Q: What does DFT (r2SCAN) give for InAlTeO₆ [No. 163]?
A: The vibrational contribution to the entropy at 50 K is 5.4 J/(mol K), the vibrational contribution to the entropy at 100 K is 27.0 J/(mol K), the vibrational contribution to the entropy at 200 K is 82.8 J/(mol K), the vibrational contribution to the entropy at 298 K is 136.8 J/(mol K), the vibrational contribution to the entropy at 600 K is 264.6 J/(mol K) and the vibrational contribution to the entropy at 1000 K is 371.7 J/(mol K).

Task: estimate the PBEsol+DMFT at 600 K with a fixed double counting result for ZrFe₄Ge₂ [No. 58].
Answer: magnetic-ion character at the poorer band edge in DMFT, set to 0 if gapless or if a wide band determines the gap 0.00 % and electronic heat capacity coefficient by DMFT 190.4 mJ/(mol K²)

Task: estimate the DFT (r2SCAN) result for MgHf₄Co₅ [No. 123].
Answer: energy above the convex hull 28 meV per atom, energy of cohesion 5.39 eV per atom, total density of states (TDOS) at EF 0.30 per eV per atom, bare electronic specific heat coefficient γ 7.1 mJ/(mol K²), mass per unit volume 10.99 g/cc and formation energy E_f calculated with spin–orbit coupling (SOC) -0.318 eV per atom

Q: What does PBEsol+DMFT give for D019 WCo₃ [No. 194] (-3% biaxial strain parallel to (101̄0))?
A: The Sommerfeld coefficient γ is 16.956 mJ/(mol K²).

Q: What does DFT (r2SCAN) give for BaAl(BO₃)F₂ [No. 190]?
A: The constant-volume heat capacity at 50 K is 28.8 J/(mol K), the constant-volume heat capacity at 100 K is 63.2 J/(mol K), the constant-volume heat capacity at 200 K is 109.6 J/(mol K), the constant-volume heat capacity at 298 K is 137.6 J/(mol K), the constant-volume heat capacity at 600 K is 175.2 J/(mol K) and the constant-volume heat capacity at 1000 K is 188.8 J/(mol K).

Task: estimate the DFT (r2SCAN) result for SrSnIrO₆ [No. 163].
Answer: constant-volume heat capacity at 50 K 33.3 J/(mol K), constant-volume heat capacity at 100 K 75.6 J/(mol K), constant-volume heat capacity at 200 K 135.9 J/(mol K), constant-volume heat capacity at 298 K 171.0 J/(mol K), constant-volume heat capacity at 600 K 207.9 J/(mol K) and constant-volume heat capacity at 1000 K 217.8 J/(mol K)

Q: What does DFT (r2SCAN) give for MgMnRu₄Ga₂ [No. 123]?
A: The energy above the convex hull is 59 meV per atom, the energy of cohesion is 4.70 eV per atom, the total density of states (TDOS) at EF is 0.69 per eV per atom, the bare electronic specific heat coefficient γ is 13.12 mJ/(mol K²) and the mass per unit volume is 9.48 g/cc.

Task: estimate the PBEsol+DMFT result for a (0001) surface slab of Rh₂Ni₃ (t_film ≈ 10 Å, surface ∥ parent {111}_cubic, outermost Ni → Co).
Answer: Sommerfeld coefficient γ 132.20 mJ/(mol K²)

Q: What does DFT (r2SCAN) give for Mn3Si [Fm-3m]?
A: The vibrational contribution to the entropy at 50 K is 3.2 J/(mol K), the vibrational contribution to the entropy at 100 K is 19.6 J/(mol K), the vibrational contribution to the entropy at 200 K is 61.2 J/(mol K), the vibrational contribution to the entropy at 298 K is 94.4 J/(mol K), the vibrational contribution to the entropy at 600 K is 159.6 J/(mol K) and the vibrational contribution to the entropy at 1000 K is 209.6 J/(mol K).
Measurements on it find a standard entropy of 24.771 cal/(mol K) (298 K).

Task: estimate the DFT (r2SCAN) result for Ba₂Cu₃ZnGe₄ [No. 115].
Answer: energy above the convex hull 71 meV per atom, energy of cohesion 3.61 eV per atom, total density of states (TDOS) at EF 0.40 per eV per atom, bare electronic specific heat coefficient γ 9.5 mJ/(mol K²) and mass per unit volume 6.72 g/cc

Task: estimate the PBEsol+DMFT result for SrPd₂B₂ [No. 70].
Answer: Sommerfeld coefficient γ 5.520 mJ/(mol K²)

Task: estimate the PBEsol+DMFT result for RuAlO₃ [No. 148].
Answer: Sommerfeld coefficient γ 19.405 mJ/(mol K²)